DFT results

## HfSn3O8 (P2/m)
GGA-PBEsol results
volume of the unit cell: 147.2 Å³
number of atoms in the cell: 12
volume per atom: 12.27 Å³

## Ir3Co3Nb2 (Pmmm)
r²SCAN results
volume of the unit cell (Z = 1): 108.7 Å³

## TiGeO4 (Cmmm)
GGA-PBEsol results
volume of the unit cell: 119.7 Å³
number of formula units Z: 2

## Ba2WCuO6 (I4/mmm)
r²SCAN results
volume of the unit cell: 270.4 Å³
number of formula units Z: 2

## CsPdO6Cl (P312)
SevenNet-l3i5 (machine-learned potential) results
volume of the unit cell (9 atoms): 149.6 Å³

## Zn4NiZr (R3m)
r²SCAN results
volume of the unit cell (hexagonal axes, Z = 3): 263.2 Å³
volume per atom: 14.62 Å³

## AlGaAs2 (C222)
GFN1-xTB (tight binding) results
volume of the unit cell: 547.5 Å³
number of formula units Z: 6
volume per atom: 22.81 Å³

## Cu3CsTe2 (C2/m)
r²SCAN results
volume of the unit cell: 618.7 Å³
number of atoms in the cell: 24

## TaZr3N4 (R-3m)
r²SCAN results
volume of the unit cell (hexagonal axes, 24 atoms): 279.6 Å³
volume per atom: 11.65 Å³

## LiK2AsF6 (Fm-3m)
r²SCAN results
volume of the unit cell: 546.0 Å³
number of atoms in the cell: 40

## chalcostibite CuSbS2 (Pnma)
r²SCAN results
volume of the unit cell: 335.8 Å³
number of formula units Z: 4
volume per atom: 20.99 Å³

## RuInNaH6 (P312)
optB88-vdW results
volume of the unit cell: 101.4 Å³
number of formula units Z: 1